When SrSb₂ in P2₁/m is calculated with r2SCAN+rVV10, the LSPR quality factor −ε′/ε″ (λ = 532 nm) is 0.00, the reflectivity R(λ = 532 nm) is 48 %, the visible light transmittance of a film 10 nm thick is 24 % and the reflectance difference between polarizations at 532 nm is 9 points.